First-principles data

Within HSE06+D3, CsBrF4 (cesium tetrafluorobromate) in No. 71 is found to have a cell volume V (Z = 4) of 470.6 Å³.
Within rVV10, InB2As3 in No. 176 is found to have a unit cell volume (12 atoms) of 265.0 Å³ and a volume per atom of 22.09 Å³.
TiS2 (titanium disulfide) in No. 164 was studied in optB88-vdW, where its volume of the conventional unit cell equals 57.66 Å³, its number of atoms in the cell equals 3 and its volume per atom equals 19.22 Å³.
Ba4SnBi4 in No. 137 was studied in r2SCAN+rVV10, where its conventional cell volume equals 772.0 Å³ and its number of atoms in the cell equals 18.
ScSi2 in P6/mmm was studied in MACE-MPA-0 (machine-learned potential), where its unit-cell volume equals 50.59 Å³ and its number of formula units Z equals 1.
CsRbV2N4 in No. 216 was studied in r2SCAN meta-GGA, where its unit cell volume equals 567.1 Å³ and its number of atoms in the cell equals 32.
Within rVV10, LaCo2Si in No. 166 is found to have a conventional cell volume (hexagonal axes, 12 atoms) of 212.0 Å³ and a volume per atom of 17.67 Å³.
K2PtSb2 in Cmcm was studied in r2SCAN+SOC, where its unit cell volume (20 atoms) equals 656.4 Å³ and its volume per atom equals 32.82 Å³.
Within r2SCAN+rVV10, Pb2Cu2Te3 in No. 62 is found to have a volume of the unit cell (Z = 4) of 815.9 Å³.
Within r2SCAN+U, RhTiF6 in P-1 is found to have a unit-cell volume of 105.6 Å³ and a number of formula units Z of 1.
Within r2SCAN+rVV10, Mn3(P2S6)S in No. 156 is found to have a cell volume (12 atoms) of 266.0 Å³.
GeSiC2 in P3m1 was studied in r2SCAN meta-GGA, where its unit cell volume equals 139.6 Å³ and its number of formula units Z equals 3.
Within r2SCAN meta-GGA, AgCuCl6 in No. 148 is found to have a cell volume V (hexagonal axes) of 536.0 Å³ and a number of atoms in the cell of 24.
Within r2SCAN meta-GGA, Sr8Pd23NbO32 in No. 44 is found to have a unit-cell volume of 1614 Å³, a number of atoms in the cell of 128 and a volume per atom of 12.61 Å³.
CsK3Sc2In2O8 in No. 12 was studied in SevenNet-l3i5 (machine-learned potential), where its cell volume equals 490.7 Å³, its number of formula units Z equals 2 and its volume per atom equals 15.34 Å³.
V6Si5 in No. 72 was studied in r2SCAN meta-GGA, where its cell volume V equals 568.9 Å³ and its number of formula units Z equals 4.